Calculations on amorphous Ge0.2As0.3Te0.5 with r²SCAN+rVV10 (remark: a learned potential made the glass) yield a vibrational entropy at 300 K of 5.36 k_B per atom and a zero-point energy of 22.6 meV/atom.

With PBEsol+DMFT, we obtain for Ta2CrFeRu2 [C2/m, #12] an electronic heat capacity coefficient γ of 26.238 mJ/(mol K²).